GaTi3N4 in P3m1 by r2SCAN → crystal density 5.61 g/cm³, formation energy ΔEcp relative to the most competing phases 44 meV/atom, crystal binding energy relative to isolated atoms 6.08 eV per atom, density of states at the Fermi level 0.32 per eV per atom
Ca(100)/Nb2AlC(0001) interface by r2SCAN+rVV10 → work of separation 2.10 J/m^2, d_min (film–substrate) 3.11 Å, contact potential difference -1.97 eV
Sr2PdHfO6 in P21/c by HSE06 → ε∞ 5.32, refractive index 2.31, birefringence δ 0.006, sub-gap reflectivity R 0.156, αel 18.1 Å³ per formula unit
tetragonal RbKCaCl4 in I4mm, No. 107 by r2SCAN+rVV10 → hole effective mass in the ab plane 5.3 mₑ, hole effective mass along [001] 2.6 mₑ
triclinic MgTi8O16 in P1, No. 1 by r2SCAN+U → energy above the convex hull 57 meV/atom, crystal density 3.99 g/cm³
hexagonal ZrIr3B4(11-20) slab in P63/m, No. 176, B-terminated, with half a layer of Ir, half a layer of B and 2 Ir beneath by r2SCAN → vacuum work function 5.04 eV
tetragonal ScTiP in P4/nmm, No. 129 by r2SCAN → volume-normalised absorption cross-section of a small spherical particle in water over 400–700 nm 15 μm²/μm³, volume-normalised absorption cross-section of a small spherical particle in water over 700–1350 nm 7.0 μm²/μm³
tetragonal CuBiIn4 in P4/mmm, No. 123 by MACE-MPA-0 (machine-learned potential) → max. Γ phonon freq. (computed cell) 138.8 cm-1
monoclinic Hg3Tl4S2 in C2/m, No. 12 by r2SCAN+rVV10 → average volume per atom 28.4 A^3/atom
orthorhombic Tl3SbO7 in Cmcm, No. 63 by r2SCAN → mean Bader effective charge QB of Tl 1.67 e, mean Bader effective charge QB of Sb 3.09 e, mean Bader effective charge QB of O -1.16 e
tetragonal ThNi2Si2 in I4/mmm, No. 139 by r2SCAN → volume-normalised absorption cross-section of a small spherical particle in water over 400–700 nm 17 μm²/μm³, volume-normalised absorption cross-section of a small spherical particle in water over 700–1350 nm 7.8 μm²/μm³
CePuCl6 in P-6 by r2SCAN+U shifted to the HSE06 gap → E_onset (direct absorption, α = 1/μm) 3.43 eV, computed absorption edge offset above Eg 0.14 eV, E_onset (direct absorption, α = 10/μm) 6.43 eV, α at 589 nm (direct transitions only) 0.00 per μm, η_max of an ideal 0.5 μm thick solar cell (direct transitions only) 1.1 %
1T-VS2 in P-3m1, (0001) surface, ending in S over V by r2SCAN+rVV10 → specific surface energy 0.20 J/m^2
orthorhombic LiInSe2 in Pna21, No. 33 by r2SCAN+rVV10 → average atomic basin volume of lithium from Bader analysis 3.8 Å^3, average atomic basin volume of indium from Bader analysis 20.8 Å^3, average atomic basin volume of selenium from Bader analysis 39.5 Å^3
tetragonal In5PAs4 in I-4m2, No. 119, -1.2% isotropic strain within the (001) plane by PBEsol → wavenumber of the lowest-lying optical phonon at the Brillouin zone centre (negative if imaginary) 41.80 cm-1
monoclinic InAl2P3 in Cc, No. 9, V(In) by r2SCAN with HSE06 band edges (remark: further charges may be stable) → unpaired electron count at charge +1 0.00, unpaired electron count at charge -2 1, unpaired electron count at charge -3 0.00